compound	symmetry	case	functional	remark	result
F9 Fe10 O11	Pm	-	r2SCAN+U	-	N$_v$ at room temperature 2.3e+20 per cm³; energy separation to the next valence band of the same spin 0.02 eV; energy distance to the opposite-spin VBM 0.05 eV
Dy3 Ga1 O6	Cmc2$_1$	-	DFT (r2SCAN)	signs depend on the cell's orientation	piezoelectric strain coefficient d$_{15}$ 6.2 pC/N; piezoelectric strain coefficient d$_{24}$ 3.5 pC/N; piezoelectric strain coefficient d$_{31}$ -0.2 pC/N; piezoelectric strain coefficient d$_{32}$ -1.1 pC/N; piezoelectric strain coefficient d$_{33}$ 1.2 pC/N
ordered W$_{0.5}$Mo$_{0.5}$Se$_{1.5}$S$_{0.5}$	P-6m2	-	r2SCAN+SOC	-	magnitude of the conduction-band spin splitting 18 meV
LaYMgGa	F-43m	-	DFT (r2SCAN)	-	4s-projected electron count per Ga site in the occupied bands 1.2; E$_F$-referenced center of mass of the occupied Ga 4s partial DOS -6.00 eV; 4p-projected electron count per Ga site in the occupied bands 2.5; E$_F$-referenced center of mass of the occupied Ga 4p partial DOS -1.58 eV
Ge4 Rh4 Zr3	Immm	-	DFT (r2SCAN)	-	absorption cross section per unit volume of a small sphere in water from 400 to 700 nm 13 μm²/μm³; absorption cross section per unit volume of a small sphere in water from 700 to 1350 nm 4.4 μm²/μm³
Ge2 Pd1 Sn3 Sr3	P-62m	-	DFT (r2SCAN)	-	DOS(E$_F$) 0.35 per eV per atom
C2 Cr1	P6/mmm	keeping the CrB$_2$ lattice	DFT-PBEsol	-	magnetic moment per atom 0.65 μ_B/atom
Ge1 O8 S2 Sr1	R-3m	-	DFT (r2SCAN)	-	formation energy -1.85 eV per atom
Ru2 Si2 Zr1	I4/mmm	-	DFT (r2SCAN)	-	reflectance at 450 nm 46 %; reflectance at 550 nm 43 %; reflectance at 633 nm 44 %; reflectance at 650 nm 45 %
Al12 Ca4 Mg13	I-43m	-	r2SCAN, for the best-conducting or the mean polarisation	-	lowest plasmon excitation energy (polarization-averaged or polarized along the best-conducting direction) 12.61 eV
ordered Sn$_{0.5}$Ge$_{0.5}$O$_2$	I4$_1$md	at a temperature of 600 K	DFT (r2SCAN)	-	a-axis phonon thermal conductivity κ$_{ph}$ 6.5 W/m·K; κ$_{lat}$ (b axis) 6.5 W/m·K; lattice thermal conductivity along [001] 11 W/m·K
Ge1 O4 Sr2	P2$_1$/c	-	DFT (r2SCAN)	-	static dielectric constant 12.2
Al2 Ba1 O8 Ti2	P-3	-	DFT (r2SCAN)	-	m$_e$* 10.00 mₑ
Mn1 Pd8 Sn2	Immm	-	DFT (r2SCAN)	-	ρλ along the worst axis 19.1 ×10⁻¹⁶ Ω m²
Sc1 Si1 W1	Pnma	-	DFT (r2SCAN)	-	ρλ along the worst axis 34.8 ×10⁻¹⁶ Ω m²
Au1 O4 Sb1	I-4	-	mBEEF	-	volume 15.7 Å³/atom